Calculated properties

When SiY$_{8}$ (space group C2/m) is calculated with r2SCAN, the volume is 31.3 Å³/atom.
We ran SevenNet-0 (machine-learned potential) on GaMnPt$_{2}$ (space group P4/mmm) (remark: not the ground state) and found that its elastic constant C44 is 24.48 GPa, its Poisson's ratio (Hill average) is 0.450, its longitudinal speed of sound in a polycrystal is 3.627 km/s, its transverse speed of sound in a polycrystal is 1.091 km/s and its elastic Debye temperature is 149.8 K.
When Ru$_{3}$Si$_{2}$Ta (space group P4/mmm) is calculated with r2SCAN, the states at the Fermi level per eV per atom of its element (Ta 5d) is 1.32, the states at the Fermi level per eV per atom of its element (Ru 4d) is 0.45 and the states at the Fermi level per eV per atom of its element (Si 3p) is 0.11.
We ran PET-OMat-S (machine-learned potential) on AuFe$_{2}$MoN (space group P4/mmm) and found that its lowest optical phonon at the zone centre (negative if imaginary) is 93.69 cm⁻¹.
We ran r2SCAN on HfZr$_{5}$ (space group P6/mmm) and found that its resistivity at 300 K (a) is 39 μΩ cm and its resistivity at 300 K (c) is 36 μΩ cm.
We ran LDA on TiCrC2 (space group R3m) and found that its energy of formation is -0.46 eV/atom.
When BaCa$_{2}$Ga$_{4}$ (space group Immm) is calculated with r2SCAN, the quadrupole coupling size (Ca) is 0.775 MHz and the highest NQR line (Ca) is 0.149 MHz.
We ran r²SCAN+rVV10 on CdMgP$_{4}$Sn$_{2}$ (space group I-4) (at 600 K) and found that its frequency below which heat is carried (50%) is 38 cm-1 and its frequency below which heat is carried (90%) is 79 cm-1.